First-principles data

Formula  Symmetry  System  Theory  Formation enthalpy [eV/atom]  experimental value
LiGeP  R3m, rhombohedral  -  GGA-PBEsol  -0.33  -
WMo₄S₄Se₆  Cm, monoclinic  -  MACE-MPA-0+D3(BJ) (machine-learned potential)  -0.79  -
TlAg₂TcBr₈  P1̄, triclinic  -  r²SCAN+rVV10  -0.53  -
NbClF₈  Pcca, orthorhombic  -  r²SCAN+rVV10  -2.31  -
CsRhS₂  R3m, rhombohedral  -  PET-OMAD-S (machine-learned potential)  -0.78  -
Ti₃InB  Pm3̄m, cubic  -  LDA  -0.43  -
Gd₄C₂Cl₃  Pnma, orthorhombic  -  r²SCAN  -1.54  -
Ag₂FeI₄  I4̄2m, tetragonal  -  r²SCAN+U+rVV10  -0.31  -
RbKPuF6  P-31c  -  r²SCAN  -3.51  -
Li₂ZrMoO₆  R3, rhombohedral  -  r²SCAN+U  -2.63  -
BaV₁₃O₁₈  P1̄, triclinic  -  r²SCAN+U  -2.48  -
Ba₃PdSn₂O₉  P3̄m1, trigonal  -  r²SCAN  -2.14  -
Sr₄Ir₀.₇₅Rh₀.₂₅O₆  R3̄c, rhombohedral  random solid solution  r²SCAN  -2.51  -
La₃FeGe₂  Pnma, orthorhombic  -  r²SCAN  -0.64  -
Nb4Mo2Ge3C3  C2/c  -  r²SCAN  -0.43  -
monoclinic Li2ZrO3  C2/c  -  optB86b-vdW  -2.91  formation enthalpy = -1757.3 kJ/mol (298 K)